Computed values

Compound, Space group, System, Theory, Result
fibrous red phosphorus, P-1, temp. 300 K, r²SCAN+rVV10, median speed of heat-carrying phonons along the lowest-κ direction 0.97 km/s; median lifetime of heat-carrying phonons along the direction of lowest thermal conductivity 22 ps
Rb2ThF6, P-62m, at 300 K, r²SCAN, "median vg (heat carriers, highest-κ direction) 1.9 km/s; median phonon lifetime (heat-carrying modes, κ_max direction) 2.0 ps"
CsCuS4, P212121, at 300 K, r²SCAN+rVV10, median speed of heat-carrying phonons along the lowest-κ direction 0.99 km/s; median lifetime of heat-carrying phonons along the direction of lowest thermal conductivity 11 ps
gadolinium sesquichloride, C2/m, temp. 300 K, r²SCAN+rVV10, "median vg (heat carriers, highest-κ direction) 1.4 km/s; median phonon lifetime (heat-carrying modes, κ_max direction) 15 ps"
Pd3(AsO4)2, P-1, temp. 600 K, r²SCAN, "median vg (heat carriers, highest-κ direction) 2.5 km/s; median phonon lifetime (heat-carrying modes, κ_max direction) 9.3 ps"
LaGaOS2, Pca2_1, temp. 600 K, r²SCAN, "median vg (heat carriers, highest-κ direction) 1.9 km/s; median phonon lifetime (heat-carrying modes, κ_max direction) 5.9 ps"
RbMo(SO4)2, P-3, temp. 300 K, r²SCAN+U, "median vg (heat carriers, highest-κ direction) 1.8 km/s; median phonon lifetime (heat-carrying modes, κ_max direction) 2.2 ps"
MnFeSe2, P-4m2, temp. 300 K, r²SCAN+rVV10, median speed of heat-carrying phonons along the lowest-κ direction 1.0 km/s; median lifetime of heat-carrying phonons along the direction of lowest thermal conductivity 45 ps